We ran r2SCAN on BMo₃N₅ [P1] and found that its cell volume V (Z = 8) is 838.8 Å³.